Computed values

With r2SCAN+U, we obtain for CsCo2PuBr8 [#148] a site-resolved magnetic moment (Co) of 2.58 Bohr magnetons and a site-resolved magnetic moment (Pu) of -4.77 Bohr magnetons.
Calculations on TiP3O9 [#9] with r2SCAN+U yield a site-resolved magnetic moment (Ti) of 0.73 Bohr magnetons.
Calculations on MnAuZn [#189] with r²SCAN yield a site-resolved magnetic moment (Mn) of 4.10 Bohr magnetons and a site-resolved magnetic moment (Zn) of -0.07 Bohr magnetons.
With r²SCAN, we obtain for CoPtGa2 [P4/mmm] a site-resolved magnetic moment (Co) of 1.10 Bohr magnetons and a site-resolved magnetic moment (Pt) of 0.06 Bohr magnetons.
With r2SCAN+rVV10, we obtain for NbVS5 [#11] a site-resolved magnetic moment (Nb) of 0.03 Bohr magnetons and a site-resolved magnetic moment (V) of 1.33 Bohr magnetons.
With r2SCAN+U, we obtain for LiCuNiF6 [#102] a site-resolved magnetic moment (Cu) of 1.20 Bohr magnetons and a site-resolved magnetic moment (Ni) of -1.68 Bohr magnetons.
Calculations on V3MoFe2 [Cmmm] with r²SCAN yield a site-resolved magnetic moment (Mo) of 0.51 Bohr magnetons.
Calculations on CsCdNpTe3 [#63] with r2SCAN+rVV10 yield a site-resolved magnetic moment (Np) of 3.86 Bohr magnetons.
Calculations on CoPt8Cu2 [#12] with r²SCAN yield a site-resolved magnetic moment (Co) of 2.30 Bohr magnetons.
Calculations on Cr2Ni5Ru [#71] with r²SCAN yield a site-resolved magnetic moment (Ru) of 1.27 Bohr magnetons.
With r²SCAN, we obtain for Ti3TaFe8 [R3m] a site-resolved magnetic moment (Ta) of -0.58 Bohr magnetons.
With r2SCAN+rVV10, we obtain for RbCdNpTe3 [#11] a site-resolved magnetic moment (Np) of 3.84 Bohr magnetons.
With r²SCAN, we obtain for Rb2CuPu3O12 [P-1] a site-resolved magnetic moment (Cu) of -0.62 Bohr magnetons.
With r²SCAN, we obtain for KAg2IrF8 [#10] a site-resolved magnetic moment (Ag) of 0.26 Bohr magnetons and a site-resolved magnetic moment (Ir) of 0.57 Bohr magnetons.
With r2SCAN+rVV10, we obtain for EuI3 [Cmcm] a site-resolved magnetic moment (Eu) of 6.55 Bohr magnetons.
Calculations on NbV2O7 [#205] with r²SCAN yield a site-resolved magnetic moment (Nb) of 0.13 Bohr magnetons and a site-resolved magnetic moment (V) of 0.26 Bohr magnetons.
Calculations on Sr4MnAs4 [#137] with r2SCAN+rVV10 yield a site-resolved magnetic moment (Mn) of 3.35 Bohr magnetons and a site-resolved magnetic moment (As) of -0.11 Bohr magnetons.
Calculations on SrCoZnP [#129] with r2SCAN+rVV10 yield a site-resolved magnetic moment (Co) of 0.54 Bohr magnetons.
With r²SCAN, we obtain for Y6AmO12 [#148] a site-resolved magnetic moment (Am) of 3.27 Bohr magnetons.
With r2SCAN+rVV10, we obtain for BaCuGa [#2] a site-resolved magnetic moment (Ba) of 0.05 Bohr magnetons.
With r²SCAN, we obtain for Ti2Fe3 [#139] a site-resolved magnetic moment (Ti) of -0.74 Bohr magnetons.
With r2SCAN+U, we obtain for Rb2GaVF6 [#166] a site-resolved magnetic moment (V) of 1.54 Bohr magnetons.
Calculations on Am2Hf2O7 [Fd-3m] with r²SCAN yield a site-resolved magnetic moment (Am) of 5.41 Bohr magnetons.
With r²SCAN, we obtain for tetragonal antiperovskite Cr3AsN a site-resolved magnetic moment (N) of -0.04 Bohr magnetons.